Fm-3m ThP(100) on Cmc21 Gd3GaO6(110) by r2SCAN+rVV10 → shortest nearest-neighbor distance across the interface 2.22 angstrom, interface dipole potential step ΔV 1.07 eV
trigonal ordered Rb0.5K1.5NaAs [P3m1, no. 156] by r2SCAN+rVV10 → theoretical energy band gap 0.58 eV
cubic NbO [Pm-3m, no. 221], 2.5 GPa by r2SCAN+D3(BJ) → mean density of states in a window of roughly ±0.2 eV centred on EF 0.334 states/eV per atom
β-Ga2O3/β-Al0.25Ga1.75O3 on β-Al0.5Ga1.5O3(010) by a dielectric-dependent hybrid with spin–orbit coupling (remark: this method failed a lab check: barrier for holes) → VBO (β-Ga2O3 − β-Al0.25Ga1.75O3) -0.023 eV
tetragonal Ta5Nb2 [I4/mmm, no. 139] by DFT-r2SCAN → a-axis lattice constant 3.301 angstrom, c 23.16 angstrom, volumetric mass density 14.35 g/cm^3, average nearest-neighbor distance 2.858 angstrom, minimum nearest-neighbour distance 2.852 angstrom
tetragonal CuCoAlO4 [P4_122, no. 91] by DFT-HSE06 → theoretical Eg (direct) 2.68 eV
monoclinic FeAs2O6 [C2/m, no. 12] by r2SCAN+U and HSE06 → frequency ω of the strongest infrared-active mode 547 1/cm, maximum IR mode intensity 1360 km/mol, sum of IR intensities 6026 km/mol, max. polar LO freq. 777 1/cm
monoclinic SrSnS2 [Cm, no. 8] by r2SCAN+rVV10 shifted to the HSE06 gap → theoretical excess of the optical onset over the energy gap 0.04 eV, threshold energy for direct absorption of 10 per micrometer 1.79 eV, linear absorption coefficient (direct transitions, 589 nm) 19 per μm, maximum theoretical PV efficiency for a 0.5-micrometer-thick absorber (direct absorption only) 25.8 %
OsOF3 [Cmcm] by r2SCAN+rVV10 → 5d-projected electron count per Os site in the occupied bands 5.2, centroid of the occupied Os 5d PDOS (E_VBM = 0) -4.76 eV, 2p-projected electron count per O site in the occupied bands 4.6, centroid of the occupied O 2p PDOS (E_VBM = 0) -5.76 eV, 2p-projected electron count per F site in the occupied bands 5.5, centroid of the occupied F 2p PDOS (E_VBM = 0) -4.70 eV
monoclinic CaBO2(OH) [P2_1, no. 4] by DFT-r2SCAN → ΔE_hull 8 meV per atom, cohesive energy 5.76 eV/atom, volumetric mass density 2.58 g/cm^3
tetragonal Sr4Zn4BiAs3F4 [I4mm, no. 107] by DFT-r2SCAN → effective mass of electrons 0.22 m_0
Yb2O2(SO4) [C2/c] by DFT-r2SCAN → hole effective mass along the b axis 2.2 m_0, hole effective mass along [001] 2.2 m_0
orthorhombic SeO2 [Pmc2_1, no. 26] by an optimally tuned hybrid with spin-orbit coupling → theoretical energy band gap 5.99 eV
MnFePt4Ga2 [P4/mmm] by DFT-r2SCAN → abs(m_spin) on Mn (SOC) 4.00 μ_B, abs(m_spin) on Fe (SOC) 3.32 μ_B, abs(m_spin) on Pt (SOC) 0.22 μ_B, net spin moment μS from a spin-orbit calculation 8.13 μB per formula unit
orthorhombic Ga5P3Se2S [Pmm2, no. 25] by DFT-HSE06 → theoretical Eg (direct) 2.42 eV, bandgap calculated with spin–orbit coupling (SOC) 2.34 eV
cubic AuZn (111) on top of hexagonal BN (0001) by r2SCAN+rVV10 (remark: this method failed a lab check: work of separation) → work of separation 0.50 J/m2